At the r2SCAN+rVV10 level, Y2InTe4 (Fd-3m) shows a calculated band gap including spin-orbit coupling of 0.00 eV.

At the r2SCAN+rVV10 level, a-Sn₁₆.₂Zn₈.₃Ge₇.₆Si₄O₆₃.₉ (remark: a learned potential made the glass) shows a density of 5.32 g/cm^3.

At the r²SCAN level, Sc5Mg3 (Cmmm) shows a ⟨q_Bader⟩(Sc) of 0.14 e and a ⟨q_Bader⟩(Mg) of -0.23 e.

According to r²SCAN, LaMoO4Br (Pc) has a refractive index for polarisation parallel to the c-axis of 2.073, a refractive index na (E ∥ a) of 2.098 and a refractive index nb (E ∥ b) of 2.109.

According to r2SCAN+rVV10, NbBr₄ (C2/m, #12) (T = 600 K) has a phonon frequency at which cumulative κ_lat reaches 50% of the total of 35 1/cm and a phonon frequency at which cumulative κ_lat reaches 90% of the total of 134 1/cm.

According to r2SCAN+rVV10, MnTiTa (Imma, #74) has a mean density of states in a window of roughly ±0.2 eV centred on EF of 0.640 states/eV per atom.

According to G0W0+BSE, ZnAgPS₂O₂ (C2, #5) has an exciton binding energy (lowest direct state) of 0.415 eV, an optical gap (lowest bright exciton) of 4.058 eV and a refractive index at 589 nm including excitonic effects of 2.128.

According to r²SCAN, alpha-Mg₂C₃ has a ⟨q_Bader⟩(Mg) of 1.68 e and a ⟨q_Bader⟩(C) of -1.12 e.

At the r²SCAN level, WZr₃N₆ (Cmc2₁, #36) shows a calculated minimum direct band gap with spin-orbit coupling of 2.27 eV.

According to r2SCAN+rVV10, CuLaSrSe₃ (Cmcm, #63) has a volume per atom of 26 Å³/atom.

According to r2SCAN+rVV10, amorphous germanium-tellurium-sulfur (21 at.% Ge, 14 at.% Te and 65 at.% S) (remark: a learned potential made the glass; this method failed its lab check; its conductivities tend to be low) has an Allen–Feldman (AF) thermal conductivity at T = 300 K of 0.159 W/m·K and a thermal diffusivity D at T = 300 K of 0.125 mm²/s.

According to r2SCAN+U, FeCuLaCaO₆ (Pc, #7) has a compression modulus of 165 GPa.

According to PBE0, B2 CoTi (Pm-3m, #221) has a m_spin(Ti) of 0.51 Bohr magnetons and a m_spin(Co) of 1.79 Bohr magnetons.

At the r²SCAN level, ErAuPb (F-43m) shows an orbital-resolved DOS at EF for Er 5d (eV⁻¹ per Er atom) of 0.076, an orbital-resolved DOS at EF for Au 5d (eV⁻¹ per Au atom) of 0.007, an orbital-resolved DOS at EF for Pb 6s (eV⁻¹ per Pb atom) of 0.00 and an orbital-resolved DOS at EF for Pb 6p (eV⁻¹ per Pb atom) of 0.024.

According to r2SCAN+rVV10, a ZrSSe/WTeS van der Waals heterostructure has an interface binding energy of 15.7 meV/Å², a vertical distance between the layers of 3.36 Å and an interfacial dipole shift of 0.0432 eV.

According to r²SCAN, TaZr₂Ca₃N₆ (C2/m, #12) has a compression modulus of 187 GPa.

According to r²SCAN, YZr2N3 (P-3m1) has an elastic constant C11 of 430 GPa, an elastic constant C12 of 120 GPa, an elastic constant C13 of 138 GPa, an elastic constant C33 of 427 GPa, an elastic constant C44 of 171 GPa and an elastic constant C14 of 22.7 GPa.

According to PET-OMat-S (machine-learned potential), Ta3Nb3Pt2 (Pmm2) has a VRH shear modulus G of 92.27 GPa, a Hill-averaged Young's modulus of 239.9 GPa, a Poisson's ratio νH in the Hill approximation of 0.300, a longitudinal acoustic velocity (polycrystalline average) of 4.741 km/s, an aggregate shear-wave velocity VS of 2.535 km/s and a Debye temperature (elastic) of 324.6 K.

According to r²SCAN, a neutral Ca vacancy in CaPtSn (Pnma) (Ca-rich) has a formation energy of 3.0 eV.

At the r²SCAN level, Sr4Ag3Ga (Pmm2) shows a volume-normalised absorption cross-section of a small spherical particle in water over 400–700 nm of 41 μm²/μm³ and a volume-normalised absorption cross-section of a small spherical particle in water over 700–1350 nm of 6.8 μm²/μm³.

At the PBEsol level, TaCs₃S₂Se₂ (Fmm2, #42) (remark: without LO-TO splitting) shows a highest-frequency Γ mode without LO–TO splitting of 428 1/cm.

According to r2SCAN+U, CoZnCa₄Si₄O₁₄ (P-4, #81) (remark: has imaginary modes) has a most negative vibrational frequency of the lattice of -31 1/cm, a phonon cutoff frequency of 1084 1/cm and a highest longitudinal-optic mode frequency at the Brillouin zone centre of 1082 1/cm.

According to r2SCAN+rVV10, ZrLa₂Se₅ (Pnma, #62) has a specific heat at constant volume at 298 K of 0.251 J/g·K.

According to HSE06, the AgSiTeO₆ (001) surface (C2/c, #15) (outermost layer a half-occupied layer of Ag, subsurface 3 O, from the bulk band edges) has an E_vac − E_CBM of 6.0 eV.

According to r2SCAN+U, W₄Gd₂O₁₅ (P2₁/c, #14) (remark: the magnetic order is undecided) has a net magnetization of 0.0 μ_B/atom.

At the r²SCAN level, amorphous iron-zirconium-phosphorus alloy (82 at.% Fe, 5 at.% Zr and 13 at.% P) (remark: a learned potential made the glass; this method failed its lab check) shows a κ_lat at T = 300 K of 0.82 W/m·K.

According to r²SCAN, PtNbTa₆ (Amm2, #38) has an ε″ (interband, 0.5 eV) of 106, an ε″ (interband, 0.75 eV) of 86, an ε″ (interband, 1 eV) of 74, an ε″ (interband, 1.25 eV) of 49, an ε″ (interband, 1.5 eV) of 37 and an ε″ (interband, 2 eV) of 24.

According to r2SCAN+rVV10, BaSi2S5 (Fd-3m) has an energy above hull (E_hull) of 0.0 meV/atom, an atomisation energy per atom of 4.69 eV per atom and a density of 2.96 g/cm^3.

At the r²SCAN level, Cu₂LuGdO₂Te₂ (P4mm, #99) shows a conduction-band density-of-states effective mass of 3.2 m0, a CB effective density of states at 300 K of 1.5e+20 cm^-3, a separation between the lowest conduction band and the next one of the same spin of 0.02 eV, a mh of 0.51 m0, a mdh* of 3.5 m0 and an effective density of states for holes at T = 300 K of 1.6e+20 cm^-3.

At the SevenNet-0 (machine-learned potential) level, the (11-20) surface of CoPd3 (R-3m) (8.1 Å film) shows a surface energy of 1.5 J m⁻².

According to PET-OMat-S (machine-learned potential), ordered Cd₀.₈Mg₀.₂Se₀.₂Te₀.₈ (R3m, #160) has a volume per atom of 35 Å³/atom.

At the WC level, ZrCoBi (F-43m) shows a calculated VBM–CBM gap of 1.0 eV.